compound; symmetry; theory; result
Rb₄NaPa₃Te₈; R-3m, no. 166; r2SCAN+rVV10; "mean Bader charge (Rb) 0.78 e; mean Bader charge (Na) 0.85 e; mean Bader charge (Pa) 1.89 e; mean Bader charge (Te) -1.20 e"
ScTiCu₄ZnGa; P4/mmm, no. 123; r²SCAN; "mean Bader charge (Sc) 1.51 e; mean Bader charge (Ti) 1.36 e; mean Bader charge (Cu) -0.63 e; mean Bader charge (Zn) -0.08 e; mean Bader charge (Ga) -0.29 e"